Calculated properties

At the r²SCAN level, Pd$_{8}$CuSb$_{2}$ in No. 71 shows a reflectance at 450 nm of 55 %, a reflectance at 550 nm of 59 %, a reflectance at 633 nm of 61 % and a reflectance at 650 nm of 61 %.